Simulation summary

formula	symmetry	theory	remark	result
Ag2HfO3	C2/m	r2SCAN meta-GGA	-	magnetic moment 0.00 μB per formula unit
Sr18NiTi8O36	Fmmm	r2SCAN meta-GGA	-	total magnetic moment per formula unit 0.00 μB
Cs2B6H6	Fm-3m	r2SCAN meta-GGA	-	net magnetic moment 0.00 μB/formula unit
FeBe3	P4/mmm	r2SCAN meta-GGA	-	magnetic moment 0.31 μB per formula unit
LiAgMn2O4	P2/m	DFT (PBE)	another spin order may be lower	total spin moment 7.91 μB/formula unit
Cu4ZrO4	P21/c	r2SCAN meta-GGA	-	magnetic moment 0.00 μB/formula unit
KAgS	P63/mmc	optB86b-vdW	-	net moment 0.00 μB/formula unit
Fe3GaGe2	Cmmm	DFT (PBEsol)	another spin order may be lower	total magnetic moment per formula unit 4.40 μB